First-principles data

[MACE-MPA-0 (machine-learned potential)] Cd1 Mg2 O4 Zn1 (P4/mmm, #123): unit cell volume (8 atoms) = 88.26 Å³, volume per atom = 11.03 Å³
[EAM (force field)] Al1 Co2 Cu2 (R-3m, #166): volume of the conventional unit cell (hexagonal axes, 15 atoms) = 185.2 Å³
[DFT-r2SCAN] Ag2Cu3NiSn2 (R3m): unit-cell volume (hexagonal axes, 24 atoms) = 372.5 Å³
[DFT-r2SCAN] B4 Mo3 (Immm, #71): volume of the conventional unit cell (14 atoms) = 134.4 Å³
[Stillinger-Weber (force field)] HgZnTe2 (P3m1): unit cell volume = 370.7 Å³, number of formula units Z = 3
[SevenNet-0+D3(BJ) (machine-learned potential)] ZrF4 (Ccce): unit cell volume = 246.1 Å³, number of formula units Z = 4
[DFT-PBEsol] Ba2 O6 Pb1 Zr1 (P4/mmm, #123): cell volume (Z = 1) = 152.7 Å³
[DFT-r2SCAN] Eu2 Ge6 Pd1 Pt1 (Amm2, #38): cell volume V = 402.3 Å³, number of atoms in the cell = 20